Computed values

LiAuS (#63); r2SCAN (remark: doubtful: it relaxed to a cell whose proportions differ from the given one's by over 8%); unit-cell volume 244.8 Å³; number of atoms in the cell 12
V12Sn2SiGe (#202); PET-OMat-S (machine-learned potential); cell volume V 916.6 Å³; number of formula units Z 4; volume per atom 14.32 Å³
AlSiTe3 (#162); r²SCAN+rVV10; unit cell volume (Z = 2) 291.6 Å³
CsScIn2Br6 (P21/c); r²SCAN+rVV10; volume of the conventional unit cell 698.0 Å³; number of atoms in the cell 20